DFT results

With r²SCAN+rVV10 shifted to the HSE06 gap, we obtain for Bi2InRb3 (space group #72) an a-axis refractive index at 589 nm of 2.88, an index of refraction along b at a wavelength of 589 nm of 2.93 and a c-axis refractive index at 589 nm of 3.56. With r²SCAN+rVV10 shifted to the HSE06 gap, we obtain for Al2Zn3Te6 (space group #146) an index of refraction at 589 nm for light polarized perpendicular to the c-axis of 2.96 and a c-axis refractive index at 589 nm of 3.01. With r²SCAN shifted to the HSE06 gap, we obtain for YB3O6 (space group #72) an a-axis refractive index at 589 nm of 1.70, an index of refraction along b at a wavelength of 589 nm of 1.72 and a c-axis refractive index at 589 nm of 1.73. With r²SCAN+rVV10 shifted to the HSE06 gap, we obtain for C10H10Cl5FeN2 (space group #40) an a-axis refractive index at 589 nm of 2.04, an index of refraction along b at a wavelength of 589 nm of 1.80 and a c-axis refractive index at 589 nm of 1.99. With r²SCAN+U shifted to the HSE06 gap, we obtain for VNbCrO6 (space group #102) an index of refraction at 589 nm for light polarized perpendicular to the c-axis of 2.72 and a c-axis refractive index at 589 nm of 2.78. Calculations on SnBa2F8 (space group #12) with r²SCAN shifted to the HSE06 gap yield an index of refraction along b at a wavelength of 589 nm of 1.45, a principal refractive index at 589 nm (axis inclined 3° to c) of 1.47 and an index of refraction at 589 nm approximately perpendicular to the bc-plane of 1.48. With r²SCAN+U shifted to the HSE06 gap, we obtain for MnTi2SbO8 (space group Cmmm) an a-axis refractive index at 589 nm of 2.21, an index of refraction along b at a wavelength of 589 nm of 2.24 and a c-axis refractive index at 589 nm of 2.45. Calculations on Cd2SrRb2O4 (space group #12) with r²SCAN shifted to the HSE06 gap yield a 589 nm refractive index along an indicatrix axis inclined at 20° to a of 1.85, an index of refraction along b at a wavelength of 589 nm of 1.87 and a principal refractive index at 589 nm (axis inclined 59° to c) of 2.06. With r²SCAN+rVV10 shifted to the HSE06 gap, we obtain for roubaultite (Cu2U3O8(CO3)2(OH)2·4H2O) a 589 nm refractive index along an indicatrix axis inclined at 42° to a of 1.79, a RI at 589 nm (vibration direction 12° from b) of 1.80 and a principal refractive index at 589 nm (axis inclined 44° to c) of 1.87. Calculations on CeCoCl6 (space group P-1) with r²SCAN+U+rVV10 shifted to the HSE06 gap yield a RI at 589 nm (vibration direction 30° from b) of 2.00, a principal refractive index at 589 nm (axis inclined 44° to c) of 2.19 and a principal refractive index at 589 nm (axis inclined 46° to c) of 2.21. Calculations on HoAcO3 (space group Pnma) with r²SCAN shifted to the HSE06 gap yield an a-axis refractive index at 589 nm of 2.02, an index of refraction along b at a wavelength of 589 nm of 2.00 and a c-axis refractive index at 589 nm of 2.04. With r²SCAN+rVV10 shifted to the HSE06 gap, we obtain for PdRb3O2 (space group #58) an a-axis refractive index at 589 nm of 1.69, an index of refraction along b at a wavelength of 589 nm of 2.00 and a c-axis refractive index at 589 nm of 1.76. Calculations on KInCr2O8 (space group R-3) with r²SCAN shifted to the HSE06 gap yield an index of refraction at 589 nm for light polarized perpendicular to the c-axis of 2.10 and a c-axis refractive index at 589 nm of 2.15. With r²SCAN shifted to the HSE06 gap, we obtain for CuK2Cs4Si2O8 (space group #136) an index of refraction at 589 nm for light polarized perpendicular to the c-axis of 1.68 and a c-axis refractive index at 589 nm of 1.66. Calculations on SrBiNpO6 (space group P-31c) with r²SCAN shifted to the HSE06 gap yield an index of refraction at 589 nm for light polarized perpendicular to the c-axis of 2.35 and a c-axis refractive index at 589 nm of 2.03. Calculations on IrLi6NaO6 (space group #12) with r²SCAN shifted to the HSE06 gap yield a principal refractive index at 589 nm (axis inclined 6° to c) of 0.08, a RI at 589 nm (vibration direction 40° from b) of 1.33 and a 589 nm refractive index along an indicatrix axis inclined at 40° to a of 2.70.